crystal  space group  case  theory  remark  result
Ba2BiF8  Imm2  -  r2SCAN  -  avg. Bader charge (Ba) 1.74 e; avg. Bader charge (Bi) 2.54 e; avg. Bader charge (F) -0.75 e
Nb2Fe  P-3m1  double counting: fixed, bands: pbesol, kelvin: 600  PBEsol+DMFT at 600 K with a fixed double counting  -  relative DMFT spectral weight of the magnetic ions at the poorer gap edge (taken as 0 for no gap or a gap set by a wide band) 0.00 %
YNiGa5  P4/mmm  -  r2SCAN  -  electronic density of states at the Fermi level N(EF) 0.37 per eV per atom
La2Ni4IrSn3  P-4m2  -  r2SCAN  -  bare plasma frequency ωpl 3.57 eV; rms Fermi velocity ⟨v_F²⟩^(1/2) 3.49 ×10⁵ m/s; interconnect figure of merit ρλ 14.5 ×10⁻¹⁶ Ω m²; ωp,min 2.00 eV; maximum Drude plasma frequency 4.14 eV; best-axis ρλ 10.9 ×10⁻¹⁶ Ω m²
CdSn4Te5  I4/mmm  -  TPSS  doubtful: it includes the strain energy of another functional's geometry  ΔHf -0.31 eV atom⁻¹
cubic Cr(111) contact on rhombohedral Al2O3(0001)  -  -  r²SCAN+rVV10 with HSE06 band edges  this method failed a lab check: a barrier's change between two metals on one substrate  Ec − EF at the interface 3.11 eV; EF − Ev at the interface 5.08 eV
CsRbIn2I6  Cm  -  PET-OMAD-S+D3(BJ) (machine-learned potential)  -  isotropic shear modulus μ (Hill approximation) 2.77 GPa; modulus of elasticity (Hill average) 7.55 GPa; Poisson's ratio from the Hill-averaged bulk and shear moduli 0.363; vL (polycrystal) 1.676 km/s; transverse wave speed cT in a polycrystalline solid 0.778 km/s; ΘD (elastic) 73.97 K
HfZrO4  Pc  W on Hf's site next to a vacancy of Zr, an ordered alloy  HSE06  some electrons of W_Hf–v_Zr(-7) may be the host's own; W_Hf–v_Zr(-7) may not be converged; a level of W_Hf–v_Zr may be missing  metastable trap level Et − Ev (6-/7-) 5.35 eV; metastable trap depth Ec − Et (6-/7-) 0.24 eV
KLi3SiS4  P-1  -  r2SCAN  -  mean atoms-in-molecules (AIM) basin volume for K 21.6 Å3; mean atoms-in-molecules (AIM) basin volume for Li 3.7 Å3; mean atoms-in-molecules (AIM) basin volume for Si 5.7 Å3; mean atoms-in-molecules (AIM) basin volume for S 37.0 Å3
K4AgAuP2  C2/m  -  r²SCAN+rVV10  -  convex hull distance ΔE_hull 0.0 meV atom⁻¹; cohesive energy of the solid 2.73 eV atom⁻¹; density 3.99 g/cm^3; E_form (SOC) -0.512 eV atom⁻¹
RbKBr2  R-3m  -  r²SCAN+rVV10 shifted to the HSE06 gap  -  direct absorption edge (α = 1 μm⁻¹) 5.60 eV; calculated energy difference ΔE (absorption onset minus band gap) 0.01 eV; direct absorption edge (α = 10 μm⁻¹) 6.36 eV; α at 589 nm (direct transitions only) 0.00 per μm; maximum theoretical PV efficiency for a 0.5-micrometer-thick absorber (direct absorption only) 0.0 %
Ti4AuIn  Cmmm  -  r2SCAN  -  bulk elastic modulus 124 GPa
Tl2WCl2F4  C2/m  -  r²SCAN+U  -  electron m* (∥ b) 5.6 m_e
MgIrPtIn  F-43m  -  r2SCAN  -  average volume per atom 16.1 Å^3/atom
FeOCl-type TiNBr  -  -  HSE06 + SOC  -  intrinsic a-axis thermopower at 900 K 82 uV/K; intrinsic Seebeck coefficient along the b axis at 900 K 53 uV/K
Cs3KAg2Sb2  Pm  -  r²SCAN+rVV10  -  convex hull distance ΔE_hull 12 meV atom⁻¹; cohesive energy of the solid 2.39 eV atom⁻¹; density 4.76 g/cm^3; E_form (SOC) -0.488 eV atom⁻¹